r2SCAN gives α-La a 400–700 nm absorption cross section per volume of a sphere in water in the small-particle limit of 13 μm²/μm³ and a 700–1350 nm absorption cross section per volume of a sphere in water in the small-particle limit of 3.2 μm²/μm³.
r2SCAN gives VOs [Pm-3m] a 400–700 nm absorption cross section per volume of a sphere in water in the small-particle limit of 7.4 μm²/μm³ and a 700–1350 nm absorption cross section per volume of a sphere in water in the small-particle limit of 5.0 μm²/μm³.